{"formula": "InSr₃P₃", "sg": "Pnma, No. 62", "case": "absolute temperature 600 K", "xc": "r2SCAN+rVV10", "3rd-order/2nd-order force ratio in percent for thermal displacements with classical statistics": 27, "percentage of the inverse lifetime of heat-carrying phonons due to four-phonon collisions": 13, "off-diagonal contribution to lattice thermal conductivity in percent": 21}
{"formula": "AlMnCoO₄", "sg": "P4₁22, No. 91", "case": "absolute temperature 600 K", "xc": "r2SCAN+U", "3rd-order/2nd-order force ratio in percent for thermal displacements with classical statistics": 21, "percentage of the inverse lifetime of heat-carrying phonons due to four-phonon collisions": 5, "off-diagonal contribution to lattice thermal conductivity in percent": 14}
{"formula": "Zn₄RbP₃", "sg": "P4/mmm, No. 123", "case": "absolute temperature 300 K", "xc": "r²SCAN", "3rd-order/2nd-order force ratio in percent for thermal displacements with classical statistics": 25, "percentage of the inverse lifetime of heat-carrying phonons due to four-phonon collisions": 17, "off-diagonal contribution to lattice thermal conductivity in percent": 8}
{"formula": "CrAlPt₂O₈", "sg": "Immm, No. 71", "case": "absolute temperature 300 K", "xc": "r²SCAN", "3rd-order/2nd-order force ratio in percent for thermal displacements with classical statistics": 11, "percentage of the inverse lifetime of heat-carrying phonons due to four-phonon collisions": 2, "off-diagonal contribution to lattice thermal conductivity in percent": 0.00}
{"formula": "Sr₃BN₃", "sg": "P4/mmm, No. 123", "case": "absolute temperature 600 K", "xc": "r²SCAN", "3rd-order/2nd-order force ratio in percent for thermal displacements with classical statistics": 25, "percentage of the inverse lifetime of heat-carrying phonons due to four-phonon collisions": 23, "off-diagonal contribution to lattice thermal conductivity in percent": 12}
{"formula": "CaMg2Ti2O7", "sg": "Cmc21", "case": "at 300 K", "xc": "r²SCAN", "3rd-order/2nd-order force ratio in percent for thermal displacements with classical statistics": 14, "percentage of the inverse lifetime of heat-carrying phonons due to four-phonon collisions": 9, "off-diagonal contribution to lattice thermal conductivity in percent": 26}
{"formula": "hexagonal MnYO₃", "sg": "P6₃cm, No. 185", "case": "absolute temperature 300 K", "xc": "r2SCAN+U", "3rd-order/2nd-order force ratio in percent for thermal displacements with classical statistics": 15, "percentage of the inverse lifetime of heat-carrying phonons due to four-phonon collisions": 4, "off-diagonal contribution to lattice thermal conductivity in percent": 7}
{"formula": "KZn₂BO₃Br₂", "sg": "R32, No. 155", "case": "absolute temperature 300 K", "xc": "r²SCAN", "3rd-order/2nd-order force ratio in percent for thermal displacements with classical statistics": 18}
{"formula": "IrO₂", "sg": "P4₂/mnm, No. 136", "case": "absolute temperature 300 K", "xc": "r²SCAN", "3rd-order/2nd-order force ratio in percent for thermal displacements with classical statistics": 10, "percentage of the inverse lifetime of heat-carrying phonons due to four-phonon collisions": 4, "off-diagonal contribution to lattice thermal conductivity in percent": 0.00}
{"formula": "Y₂SrO₄", "sg": "Cmcm, No. 63", "case": "absolute temperature 600 K", "xc": "r²SCAN", "3rd-order/2nd-order force ratio in percent for thermal displacements with classical statistics": 21, "percentage of the inverse lifetime of heat-carrying phonons due to four-phonon collisions": 16, "off-diagonal contribution to lattice thermal conductivity in percent": 13}
{"formula": "orthorhombic PdSe₂", "case": "absolute temperature 300 K", "xc": "r2SCAN+rVV10", "3rd-order/2nd-order force ratio in percent for thermal displacements with classical statistics": 17, "percentage of the inverse lifetime of heat-carrying phonons due to four-phonon collisions": 14, "off-diagonal contribution to lattice thermal conductivity in percent": 1}
{"formula": "MoW₃Se₆S₂", "sg": "P3m1, No. 156", "case": "absolute temperature 600 K", "xc": "r2SCAN+rVV10", "3rd-order/2nd-order force ratio in percent for thermal displacements with classical statistics": 17, "percentage of the inverse lifetime of heat-carrying phonons due to four-phonon collisions": 6, "off-diagonal contribution to lattice thermal conductivity in percent": 0.00}